Task: estimate the r2SCAN result for Ca5As3H [P63/mcm].
Answer: E_above_hull 0.0 meV/atom, energy of cohesion 3.67 eV atom⁻¹ and density 3.45 g/cm3

Q: What does r2SCAN with HSE06 band edges give for Mg_Ho in PrHo₃S₆ [P2₁/m] (Wyck. 2e, frac. coords 0.16 0.25 0.59, defect's lowest-energy growth limit) (remark: further charges may be stable)?
A: The ΔEf(q = +1) with the Fermi energy at the VBM is 0.96 eV and the ΔEf(q = -1) with the Fermi energy at the VBM is 1.31 eV.

Q: What does PBEsol give for In₃AlTe₆ [R3] (remark: without LO-TO splitting)?
A: The highest Γ-point phonon frequency is 233 cm-1.

Task: estimate the a model fitted to full electron-phonon transport (PBEsol, on bands fitted to HSE06's) result for ilmenite-type CaSnO₃ (carriers: electrons).
Answer: highest direction-averaged electron power factor (PF), modelled by a fit to full matrix elements 3.8 μW/(cm K²)

Q: What does r2SCAN give for Cr5C2Se [P-1]?
A: The maximum local magnetic moment is 3.11 Bohr magnetons, the saturation magnetisation μ_0M_s is 0.00 T and the magnitude of the spin polarisation of the Fermi-level density of states is 0.00 %.

Task: estimate the r2SCAN+rVV10 result for K4CuAgAs2 [C2/m] (at 300 K).
Answer: phonon thermal conductivity 1.4 W/m·K, κL (isotopically pure) 1.4 W/m·K, κL at 100 nm grain size 1.2 W/m·K, lattice thermal diffusivity 0.98 mm²/s, volumetric heat capacity at constant volume 1.44 MJ/(m³ K) and heat-capacity-weighted phonon–phonon linewidth in per cent of frequency 3.3

Q: What does r2SCAN give for InSiTe3 [P-31m]?
A: The modulus of elasticity in shear is 12 GPa and the E-modulus is 30 GPa.

Q: What does r2SCAN with HSE06 band edges give for F_S in Ga₄SnS₇ [Pc] (2a site at x = 0.36, y = 0.42, z = 0.69, growth conditions giving the lowest defect formation energy) (remark: further charges may be stable)?
A: The E_form (EF at midgap) is 0.83 eV.

Task: estimate the r2SCAN result for Ag₃Mg₄In₂AlS₁₀ [C2].
Answer: ΔHf -1.06 eV atom⁻¹

Q: What does r2SCAN+rVV10 give for rock-salt GdTe?
A: The average second-order on-site IFC of Gd atoms is 80 N/m and the average second-order on-site IFC of Te atoms is 116 N/m.

Task: estimate the SevenNet-l3i5 (machine-learned potential) result for BaPdO3 [P6322].
Answer: compression modulus 79 GPa

Q: What does r2SCAN give for Mg₃Ni₂Ga [Fd3̄m]?
A: The σ_abs/V for a small spherical nanoparticle in water at λ = 400–700 nm is 14 μm²/μm³ and the σ_abs/V for a small spherical nanoparticle in water at λ = 700–1350 nm is 4.5 μm²/μm³.

Task: estimate the r2SCAN result for MgCo₂IrC [P4/mmm].
Answer: DOS(EF) (with SOC) 0.29 per eV per atom and atomization energy per atom with SOC 5.04 eV atom⁻¹

Task: estimate the r2SCAN result for Hf₂TaMn₃ [P6₃/mmc].
Answer: magnitude of the Mn spin magnetic moment with spin-orbit coupling 2.86 Bohr magnetons

Task: estimate the r2SCAN result for Ba₅Sr₂Nb₃O₁₅ [I4].
Answer: ΔHf -3.08 eV atom⁻¹

Q: What does r2SCAN + spin-orbit coupling give for CoGa₃ [P4₂/mnm] (remark: The undoped crystal's own electrons and holes change the coefficient by 10 μV/K or more up to 10²¹ per cm³ at 300 K, up to 10²¹ at 600 K and up to 10²¹ at 900 K, and the second set's often at heavier doping and lower temperature too. Those values, of which some even have their sign reversed, hang on the overlap, and on giving electrons and holes the same relaxation time)?
A: The carrier concentration n = p in the undoped material at 300 K is 1e+21 per cm³, the carrier concentration n = p in the undoped material at 600 K is 1.1e+21 per cm³ and the carrier concentration n = p in the undoped material at 900 K is 1.3e+21 per cm³.